Computed values

compound, symmetry, case, functional, S at carrier concentration 1e+18 cm⁻³ and T = 300 K [μV/K], S at carrier concentration 1e+19 cm⁻³ and T = 300 K [μV/K], S at carrier concentration 1e+20 cm⁻³ and T = 300 K [μV/K], S at carrier concentration 1e+21 cm⁻³ and T = 300 K [μV/K]
calciotantite (Ta4CaO11), -, n-type conduction, HSE06 with spin–orbit coupling, -642, -444, -254, -93
AlLaH6, R-3m, positive charge carriers (holes), r²SCAN with spin–orbit coupling, 608, 411, 219, 70
WS2, P-6m2, n-type conduction, HSE06 with spin–orbit coupling, -569, -374, -202, -75
Zn2InPN4, Pmn21, holes, r²SCAN with spin–orbit coupling, 598, 400, 212, 62